Computed values

optB88-vdW run on K3Ba (Fm-3m) finished: unit-cell volume = 1098 Å³, number of formula units Z = 4, volume per atom = 68.61 Å³
revPBE+D3 run on rock-salt LaTe (Fm-3m) finished: unit cell volume (Z = 4) = 258.8 Å³
HSE run on CdZnHfSe4 (I-4) finished: volume of the unit cell (14 atoms) = 399.0 Å³
PET-OMat-S+D3(BJ) (machine-learned potential) run on β-HgS (F-43m) finished: cell volume V (Z = 4) = 207.5 Å³
r²SCAN0+SOC run on Ti2Os3P2 (R3m) finished: unit-cell volume (hexagonal axes) = 297.5 Å³, number of formula units Z = 3
SCAN run on CdZnTe2 (P-4m2) finished: unit-cell volume (4 atoms) = 125.6 Å³
GGA-PBE run on ScNbGe2 (Pmn2_1) finished: unit-cell volume = 142.2 Å³, number of formula units Z = 2
GGA-PBEsol run on Ag2InGa (P4/mmm) finished: unit cell volume (4 atoms) = 72.94 Å³